MACE-MPA-0 (machine-learned potential) gives Na<sub>2</sub>LiFeH<sub>6</sub> in P-3m1 a volume of the unit cell of 109.1 Å³ and a number of atoms in the cell of 10.
PET-MAD-S 1.6 (machine-learned potential) gives MgAu2ZnGa in P3m1 a unit cell volume of 91.26 Å³, a number of formula units Z of 1 and a volume per atom of 18.25 Å³.
r2SCAN+rVV10 predicts that BaBeSi in P6<sub>3</sub>/mmc has a volume of the unit cell (Z = 2) of 144.9 Å³.
r2SCAN gives Na<sub>2</sub>NI in P-6m2 a unit cell volume (8 atoms) of 192.0 Å³.
OFR2 predicts that SrMgC<sub>2</sub>O<sub>6</sub> in R-3 has a volume of the unit cell (hexagonal axes, Z = 3) of 341.1 Å³.
PBE predicts that CaCd<sub>2</sub>P<sub>2</sub> in P-3m1 has a conventional cell volume of 113.9 Å³ and a number of formula units Z of 1.
PBEsol gives Ti<sub>2</sub>Pt<sub>2</sub>GeC in R3m a unit-cell volume (hexagonal axes, Z = 3) of 282.8 Å³.
r2SCAN gives Rb5CuO2Te in P4/mmm a conventional cell volume of 295.4 Å³ and a number of formula units Z of 1.
r2SCAN predicts that Sr<sub>3</sub>ZrF<sub>10</sub> in Cmcm has a cell volume V (56 atoms) of 773.9 Å³.
r2SCAN predicts that CaSnS<sub>2</sub> in P4/mmm has a unit cell volume of 95.73 Å³ and a number of formula units Z of 1.
PBE0 predicts that CaSi<sub>4</sub>(CN<sub>2</sub>)<sub>3</sub>N<sub>4</sub> in P2 has a unit-cell volume of 493.9 Å³ and a number of atoms in the cell of 36.
r2SCAN+D4 predicts that yttrium trichloride (YCl<sub>3</sub>) in P6<sub>3</sub>/mmc has a cell volume V (8 atoms) of 263.1 Å³.
r2SCAN+rVV10 predicts that PbGe<sub>3</sub> in P-4m2 has a volume of the unit cell of 107.0 Å³ and a number of atoms in the cell of 4.
PBEsol predicts that Fe<sub>2</sub>CoPd in P-6m2 has a unit cell volume (4 atoms) of 48.26 Å³ and a volume per atom of 12.07 Å³.
PBEsol gives In<sub>5</sub>PNSb<sub>3</sub> in R3m a conventional cell volume (hexagonal axes, Z = 3) of 857.0 Å³.
r2SCAN predicts that lanthanum dititanate (La<sub>2</sub>Ti<sub>2</sub>O<sub>7</sub>) in C2/m has a unit cell volume (Z = 2) of 363.1 Å³.
r2SCAN+rVV10 predicts that SrLaTaO<sub>5</sub> in C2 has a volume of the conventional unit cell (32 atoms) of 434.9 Å³.
HSE06 predicts that lorándite TlAsS<sub>2</sub> has a volume of the unit cell (Z = 8) of 903.4 Å³.
MS2 gives spinel sodium wolframate a unit-cell volume (56 atoms) of 750.4 Å³.
PBEsol gives Be<sub>3</sub>ZnSeTe<sub>3</sub> in R3m a unit cell volume (hexagonal axes) of 531.8 Å³, a number of atoms in the cell of 24 and a volume per atom of 22.16 Å³.
PET-OMAD-S (machine-learned potential) gives rocksalt dipotassium disulfide a volume of the conventional unit cell of 251.1 Å³ and a number of atoms in the cell of 8.
PET-OMat-S (machine-learned potential) gives K2Au2ZrS4 in C222 a unit cell volume (18 atoms) of 477.9 Å³.
PET-OMat-S (machine-learned potential) gives Ag2Cd3HgAl2S8 in Pm a unit cell volume of 385.7 Å³, a number of formula units Z of 1 and a volume per atom of 24.11 Å³.
rev-vdW-DF2 gives BaSn2 in P-3m1 a unit cell volume of 106.0 Å³ and a number of atoms in the cell of 3.